DFT results

Crystal & Theory & Remark & Static dielectric constant κ of the film's parent bulk crystal perpendicular to the interface & Optical permittivity ε$_{opt}$ of the film material (bulk crystal, along the film normal) \\
\hline
TiO$_2$ (100) [P4$_2$/mnm]/hexagonal WC (10$\bar{1}$0) & r2SCAN+rVV10 & this method missed its lab check & 311 & 6.61 \\
R-3m YOF(0001) on monolayer MoS2 & r2SCAN+rVV10 & this method missed its lab check & 11.3 & 3.11 \\
tetragonal HfO$_2$ (100) (distorted by relaxation)/face-centered cubic Ag (110) & r2SCAN+rVV10 & this method missed its lab check & 89.9 & 4.92 \\
cubic BN (110)/rutile IrO$_2$ (100) & r2SCAN+rVV10 & this method missed its lab check & 6.94 & 4.47 \\